Computed values

We ran MS-B86bl on LaZrPt₂Ge₂ [P3̄m1] and found that its volume of the unit cell (6 atoms) is 119.6 Å³.
We ran r²SCAN on Nb₃Mo₂C [P2₁/m] and found that its volume of the unit cell is 367.2 Å³ and its number of formula units Z is 4.
When ZnO [P4₂/mnm] is calculated with GGA-PBEsol, the volume of the unit cell (8 atoms) is 99.27 Å³.
When Sc5HfAl4 [P4/mmm] is calculated with r²SCAN, the volume of the unit cell is 200.3 Å³ and the number of formula units Z is 1.
We ran PET-OMat-S+D3(BJ) (machine-learned potential) on Cd₂SnGeP₄ [C2] and found that its volume of the unit cell is 379.4 Å³ and its number of formula units Z is 2.
When Ta₄MoVC₆ [C2/m] is calculated with PET-OMAD-S (machine-learned potential), the volume of the unit cell (Z = 2) is 252.1 Å³ and the volume per atom is 10.51 Å³.
When WZrN₂ [Pmma] is calculated with r²SCAN, the volume of the unit cell (Z = 2) is 88.95 Å³.
When K₂Pb₂Ge₂O₇ [P3̄] is calculated with mBEEF, the volume of the unit cell (13 atoms) is 235.5 Å³.
When ordered Sn₀.₂₅Ge₀.₂₅Si₀.₅O₂ [P3] is calculated with GGA-PBE, the volume of the unit cell is 220.0 Å³, the number of atoms in the cell is 12 and the volume per atom is 18.33 Å³.
We ran PET-MAD-S 1.6 (machine-learned potential) on GaAlAsSb [P3m1] and found that its volume of the unit cell is 103.4 Å³ and its number of formula units Z is 1.
We ran HSE on Zr₈Si₃Ge [P422] and found that its volume of the unit cell is 233.1 Å³, its number of formula units Z is 1 and its volume per atom is 19.42 Å³.
We ran GGA-PBEsol on SrSeO₄ [F4̄3m] and found that its volume of the unit cell (24 atoms) is 415.4 Å³.
When Mg2SiGePSb3 [P1] is calculated with PBEsol+D3(BJ), the volume of the unit cell (8 atoms) is 219.6 Å³.
We ran MACE-MPA-0 (machine-learned potential) on MnFe₂CoNi₈ [P4/mmm] and found that its volume of the unit cell (Z = 1) is 134.9 Å³ and its volume per atom is 11.24 Å³.
When TaNbC2 [C2/m] is calculated with GGA-PBE, the volume of the unit cell is 269.2 Å³ and the number of atoms in the cell is 24.
When TaPd₂Se₄ [Fd3̄m] is calculated with r2SCAN+rVV10, the volume of the unit cell (Z = 8) is 1209 Å³ and the volume per atom is 21.59 Å³.
We ran PET-OMat-S (machine-learned potential) on Ta₅NbTe₈ [Pm] and found that its volume of the unit cell is 369.8 Å³ and its number of formula units Z is 1.
When V₂Sb [I4/mmm] is calculated with vdW-DF-C09, the volume of the unit cell is 93.90 Å³ and the number of atoms in the cell is 6.
When Li₃Ga₅Si₂ [P4̄m2] is calculated with r²SCAN, the volume of the unit cell (10 atoms) is 166.4 Å³.
We ran GGA-PBEsol on TaAg₃ [P4/nmm] and found that its volume of the unit cell is 134.6 Å³ and its number of atoms in the cell is 8.
When MgLaCd [Cmcm] is calculated with PET-OMat-S (machine-learned potential), the volume of the unit cell is 323.3 Å³ and the number of atoms in the cell is 12.
When CaBi₂Te₄ [R3̄m] is calculated with HSE06+D3, the volume of the unit cell (hexagonal axes) is 676.2 Å³ and the number of atoms in the cell is 21.
When Mg2RhAl2In [C2/m] is calculated with r²SCAN, the volume of the unit cell (12 atoms) is 216.7 Å³.
When HfNb2N3 [P-3m1] is calculated with PET-OMAD-S (machine-learned potential), the volume of the unit cell is 64.53 Å³ and the number of formula units Z is 1.
We ran PET-MAD-S 1.6 (machine-learned potential) on LaGe [F4̄3m] and found that its volume of the unit cell is 323.4 Å³ and its number of atoms in the cell is 8.
When Ti2Se [P63/mmc] is calculated with GGA-PBEsol, the volume of the unit cell is 101.7 Å³ and the number of atoms in the cell is 6.
We ran GGA-PBEsol on BaZnIn [P6̄m2] and found that its volume of the unit cell (3 atoms) is 88.19 Å³.
When CaSiP₂O₈ [C2/m] is calculated with r²SCAN, the volume of the unit cell is 263.4 Å³ and the number of formula units Z is 2.
We ran r2SCAN+U+rVV10 on ordered Hf₀.₅Ti₀.₅I₃ [C2/m] and found that its volume of the unit cell is 609.9 Å³ and its number of atoms in the cell is 16.
When RhPdP [P4/nmm] is calculated with r2SCAN+rVV10, the volume of the unit cell (Z = 2) is 85.89 Å³ and the volume per atom is 14.32 Å³.
When Y₃Pt₂Zn [P4/mmm] is calculated with HSE, the volume of the unit cell (6 atoms) is 129.6 Å³ and the volume per atom is 21.59 Å³.
When spinel MgIn₂O₄ [Fd3̄m] is calculated with HSE, the volume of the unit cell is 714.7 Å³, the number of atoms in the cell is 56 and the volume per atom is 12.76 Å³.